Cl on Se's site next to a vacancy of Se in 2H-WSe2 [P63/mmc] was studied in r2SCAN meta-GGA, where its E_rel (lowest found at r = 4.68 Å, q = +1, zero at the nearest pair) equals 0.23 eV and its E_rel (lowest found at r = 4.93 Å, q = +1, zero at the nearest pair) equals 0.13 eV. Within r2SCAN meta-GGA, S incorporated on the C sublattice adjacent to Sc incorporated on the Si sublattice in 4H-carborundum is found to have an E_rel (lowest found at r = 3.15 Å, q = +1, zero at the nearest pair) of 0.35 eV, an E_rel (lowest found at r = 3.61 Å, q = +1, zero at the nearest pair) of 0.74 eV and an E_rel (lowest found at r = 4.4 Å, q = +1, zero at the nearest pair) of 0.90 eV. An indium–oxygen divacancy in bixbyite diindium trioxide was studied in r2SCAN meta-GGA, where its E_rel (lowest found at r = 3.83 Å, q = -1, zero at the nearest pair) equals 1.29 eV, its E_rel (lowest found at r = 4.03 Å, q = -1, zero at the nearest pair) equals 1.50 eV, its E_rel (lowest found at r = 4.28 Å, q = -1, zero at the nearest pair) equals 1.51 eV, its E_rel (lowest found at r = 4.3 Å, q = -1, zero at the nearest pair) equals 1.58 eV, its E_rel (lowest found at r = 4.31 Å, q = -1, zero at the nearest pair) equals 1.19 eV and its E_rel (lowest found at r = 4.34 Å, q = -1, zero at the nearest pair) equals 1.37 eV. Within r2SCAN meta-GGA, Ge incorporated on the Ga sublattice adjacent to Ge incorporated on the Ga sublattice in beta-gallium sesquioxide is found to have an E_rel (lowest found at r = 4.34 Å, q = +2, zero at the nearest pair) of -0.09 eV. Within r2SCAN meta-GGA, P incorporated on the N sublattice adjacent to a N vacancy in gallium mononitride (GaN) is found to have an E_rel (lowest found at r = 4.5 Å, q = +3, zero at the nearest pair) of 0.29 eV. Within r2SCAN meta-GGA, F incorporated on the O sublattice adjacent to Sr incorporated on the Zr sublattice in monoclinic zirconium(IV) oxide [P2_1/c, No. 14] is found to have an E_rel (lowest found at r = 4.91 Å, q = -1, zero at the nearest pair) of 0.58 eV and an E_rel (lowest found at r = 5.02 Å, q = -1, zero at the nearest pair) of 0.56 eV. Within r2SCAN meta-GGA, Be incorporated on the Al sublattice adjacent to Hf incorporated on the Al sublattice in aluminium nitride (AlN) is found to have an E_rel (lowest found at r = 4.37 Å, q = 0, zero at the nearest pair) of 0.29 eV. P incorporated on the Si sublattice adjacent to P incorporated on the Si sublattice in β-trisilicon tetranitride was studied in r2SCAN meta-GGA, where its E_rel (lowest found at r = 3.89 Å, q = +2, zero at the nearest pair) equals -0.28 eV.